First-principles data

Q: What does r2SCAN give for RuRh2Pd [P4/mmm]?
A: The phonon contribution to the basal-plane electrical resistivity at 300 K is 8.714 μΩ-cm, the phonon-limited resistivity along the c axis at 300 K is 12.19 μΩ-cm, the λ is 0.481 and the electronic mean free path ℓ at 300 K is 6.356 nm.

Q: What does r2SCAN give for Co2NbSi2 [I4/mmm]?
A: The phonon contribution to the basal-plane electrical resistivity at 300 K is 20.76 μΩ-cm, the phonon-limited resistivity along the c axis at 300 K is 8.049 μΩ-cm, the λ is 0.214 and the electronic mean free path ℓ at 300 K is 9.259 nm.

Q: What does r2SCAN give for Au2NiIn [I-4m2]?
A: The phonon contribution to the basal-plane electrical resistivity at 300 K is 14.56 μΩ-cm, the phonon-limited resistivity along the c axis at 300 K is 8.643 μΩ-cm, the λ is 0.357 and the electronic mean free path ℓ at 300 K is 9.140 nm.

Q: What does r2SCAN give for CaZrIr2Al [I-4m2]?
A: The phonon contribution to the basal-plane electrical resistivity at 300 K is 35.00 μΩ-cm, the phonon-limited resistivity along the c axis at 300 K is 31.62 μΩ-cm, the λ is 0.328 and the electronic mean free path ℓ at 300 K is 6.178 nm.